Compound; Symmetry; Theory; Result
Sr3Ni3Ga8; Immm; r2SCAN meta-GGA; "4d-projected local density of states at the Fermi level per eV per strontium atom 0.23; 3d-projected local density of states at the Fermi level per eV per nickel atom 0.34; 4s-projected local density of states at the Fermi level per eV per gallium atom 0.025; 4p-projected local density of states at the Fermi level per eV per gallium atom 0.23"
CeCu2Si2; I4/mmm; r2SCAN meta-GGA; "5d-projected local density of states at the Fermi level per eV per cerium atom 0.32; 4f-projected local density of states at the Fermi level per eV per cerium atom 1.22; 3d-projected local density of states at the Fermi level per eV per copper atom 0.059; 3p-projected local density of states at the Fermi level per eV per silicon atom 0.18"